DFT results

Formula & Space group & Theory & Result \\
\hline
YScGa & Pnma & PBEsol & unit cell volume (12 atoms) 275.2 Å³ \\
trigonal ordered Ta$_{0.5}$Nb$_{0.5}$N & P$\bar{3}$m1, No. 164 & PET-MAD-S 1.6 (machine-learned potential) & unit cell volume 129.6 Å³; number of atoms in the cell 12; volume per atom 10.80 Å³ \\
La2STeH2 & P-3m1 & PET-MAD-S 1.6+D3(BJ) (machine-learned potential) & unit cell volume 121.3 Å³; number of formula units Z 1 \\
PtRu5Al6 & Cmmm & PBEsol & unit cell volume (Z = 2) 318.2 Å³ \\